Computed values

HfTlAlAs₂ in No. 115 by PBE → volume of the unit cell (5 atoms) 139.8 Å³, volume per atom 27.95 Å³
Sr₂Ag₂AsSb in No. 38 by PBEsol → volume of the conventional unit cell 310.6 Å³, number of atoms in the cell 12
YScAg in No. 107 by AM05 → cell volume (6 atoms) 141.2 Å³
MgIr₂ZnGa₂ in No. 164 by LDA → conventional cell volume 83.78 Å³, number of formula units Z 1
YScTa₂O₈ in No. 3 by PET-OMAD-S (machine-learned potential) → cell volume V 144.3 Å³, number of formula units Z 1, volume per atom 12.03 Å³
InGaSe2 in Pmn21 by LDA → cell volume 184.0 Å³, number of formula units Z 2, volume per atom 23.00 Å³
Ag2NiGaF8 in Cmmm by PBEsol → cell volume 322.0 Å³, number of atoms in the cell 24
Sr₂AuSb in No. 225 by PBEsol → cell volume (16 atoms) 469.4 Å³
Ti₂Pt₃ in No. 12 by PBEsol → unit cell volume (10 atoms) 150.6 Å³, volume per atom 15.06 Å³
LiCa2AuO4 in P4/mmm by r2SCAN → volume of the conventional unit cell (Z = 1) 98.48 Å³
RbAgPuSe₃ in No. 63 by r2SCAN+rVV10 → conventional cell volume (Z = 4) 676.8 Å³, volume per atom 28.20 Å³
Sc2Ti2BiSb in I4mm by PBEsol → unit-cell volume (12 atoms) 250.4 Å³
Ag3Zn3Pb2 in Pmm2 by PET-OMat-S (machine-learned potential) → conventional cell volume (Z = 1) 167.4 Å³
Li₂FeV₃O₈ in No. 36 by PBE+U → cell volume 581.8 Å³, number of formula units Z 4
TlGaSe2 in I4/mcm by r2SCAN+rVV10 → cell volume (16 atoms) 413.4 Å³
AuCu₃In in No. 74 by r2SCAN → volume of the unit cell 293.0 Å³, number of atoms in the cell 20